{"compound": "Al2 As1 Sb1", "space_group": "No. 115", "method": "RPA@r²SCAN", "ΔE_mix vs. F-43m AlAs and F-43m AlSb [meV/atom]": 28.48}